Calculated properties

crystal & space group & functional & result \\
\hline
CeYN2 & R-3m & DFT (r2SCAN) & cell volume (hexagonal axes, 12 atoms) 186.2 Å³ \\
hexagonal Co₂AgAl & P6̄m2, no. 187 & DFT (PBE) & conventional cell volume 53.42 Å³; number of formula units Z 1 \\
orthorhombic V₅Pb & Cmmm, no. 65 & DFT (r2SCAN) & conventional cell volume (Z = 2) 178.1 Å³; volume per atom 14.84 Å³ \\
cubic Ba₂ZrTiO₆ & Fm3̄m, no. 225 & hybrid DFT (HSE06) & unit cell volume (40 atoms) 543.6 Å³ \\